compound	symmetry	case	functional	remark	result
amorphous P0.8Dy0.2O1.67N0.42 on GaN	-	-	r²SCAN with hybrid band edges	a learned potential made the glass; this method failed a lab check: barrier for electrons; 4f levels left out	conduction band offset (CBO, P0.8Dy0.2O1.67N0.42 minus GaN) 4.137 eV
YSc2MgPt4	R-3m	-	DFT-r2SCAN	-	density of states at the Fermi energy including spin-orbit interaction 0.56 per eV per atom; atomisation energy per atom including spin-orbit effects 5.45 eV per atom
filled β-Mn-type Rh2Mo3N	-	-	DFT-r2SCAN	-	interband imaginary permittivity ε″ at 0.5 eV 116; interband imaginary permittivity ε″ at 0.75 eV 90; interband imaginary permittivity ε″ at 1 eV 67; interband imaginary permittivity ε″ at 1.25 eV 51; interband imaginary permittivity ε″ at 1.5 eV 55; interband imaginary permittivity ε″ at 2 eV 47
MgGeP2	Fdd2	-	DFT-HSE06	-	median optical transition energy 5.389 eV
thallium lanthanum thulium telluride (Tl3LaTm2Te6)	C2/m	-	r²SCAN+rVV10 shifted to the HSE06 gap	4f levels left out	calculated optical absorption onset relative to E_g 1.25 eV; lowest photon energy with direct absorption coefficient α_dir ≥ 10 μm⁻¹ 2.86 eV; α at 589 nm (direct transitions only) 0.062 per μm; theoretical maximum power conversion efficiency of a 0.5 μm thick solar cell from direct absorption 6.3 %
AuCuAgY3Te6	Cm	-	perturbation theory (r²SCAN)	-	electronic dielectric constant supplied to AMSET 9.5
Cr4MnAl intermetallic	P4/mmm	-	r²SCAN + SOC	-	magnetic anisotropy constant K 0.30 MJ/m³; magnetic anisotropy energy (MAE) 0.031 meV per magnetic atom; magnetic hardness parameter √(K/(μ₀M_s²)) 1.09; theoretical maximum energy product 63 kJ/m³; spin magnetisation 0.56 T
C10H10Br8N2Sn	P-1	-	DFT-HSE06	-	calculated E_g^dir 3.32 eV; calculated E_g (with SOC) 3.15 eV; calculated minimum direct band gap with spin-orbit coupling 3.25 eV
Ca2Au3Ga intermetallic	R-3m	in the unit cell of Ca2Pd3Ga	SevenNet-l3i5 (machine-learned potential)	-	elastic modulus C44 23.63 GPa; VRH Poisson's ratio 0.379; speed of sound (longitudinal, polycrystalline) 3.700 km/s; aggregate shear-wave velocity V_S 1.634 km/s; Debye temperature from elastic constants 204.3 K
potassium cobalt chromium sulfide (KCo2Cr3S8)	C2/m	-	DFT-r2SCAN	-	cell volume per atom 17.4 Å³ per atom
C3N	Cmmm	-	r²SCAN+rVV10	-	elastic tensor component C11 580 GPa; elastic tensor component C12 107 GPa; elastic tensor component C13 -0.7 GPa; elastic tensor component C22 583 GPa; elastic tensor component C23 -2.8 GPa; elastic tensor component C33 18.9 GPa
Sr3ZnO4	I-42m	-	DFT-PBEsol	-	calculated bandgap 2.21 eV
MgMnSn intermetallic	Pnma	-	DFT-r2SCAN	-	minimum manganese–tin bond distance d_min 2.75 angstrom; minimum magnesium–tin bond distance d_min 2.95 angstrom
rhombohedral In2ZnS4	R3m	biaxially strained by +0.5% in the (0001) plane	PET-OMAD-S+D3(BJ) (machine-learned potential)	-	lowest Γ-point phonon frequency excluding acoustic modes (imaginary reported as negative) 31.94 1/cm
GaIn3PAs3(11-20) slab	P3m1	8.4 Å thick layer	HISS	-	surface electron affinity (EA) 3.64 eV
barium strontium oxide (Ba4SrO5)	I4/m	shear strain of +2.25% between the [110] and [001] directions	MN15	-	calculated direct band gap 4.965 eV